Simulation summary

Formula, Symmetry, Case, Functional, Remark, Formation energy [eV/atom]
cadmium metastannate (CdSnO3), No. 167, -, DFT-PBEsol, -, -1.49
CaRhAs2, P4/nmm, -, DFT-r2SCAN, -, -0.87
AcMn2O6, No. 162, -, DFT-r2SCAN, -, -2.43
ScIn2Al2N5, R3m, R3m order with 10% unlike pairs, PET-OMat-S (machine-learned potential), -, -0.79
Cs2Ce2O5, No. 12, -, DFT-r2SCAN, -, -2.83
TiMnCo2, No. 123, -, DFT (LDA), -, -0.23
C26H16N8O4, No. 2, -, r2SCAN+rVV10, -, -0.12
Y5Ag2Sb, No. 140, -, DFT-r2SCAN, -, -0.51
Sc2ZrNi2, No. 127, -, DFT-r2SCAN, -, -0.33
ordered YGa1.5Al1.5, No. 47, -, DFT-HSE06, -, -0.52
ScHfAg4, P4/mmm, -, DFT-r2SCAN, -, -0.15
Pd9Au2Bi4, No. 164, -, DFT-r2SCAN, -, -0.18
CaY3, R-3m, -, DFT-r2SCAN, -, 0.09
HfZr2C2, No. 15, -, DFT-r2SCAN, -, -0.85
Cd2Hg3S2Te3, No. 160, -, SCAN+rVV10, doubtful: it includes the strain energy of another functional's geometry, -0.31
HfRuCoZn, No. 216, -, MACE-MPA-0 (machine-learned potential), -, -0.33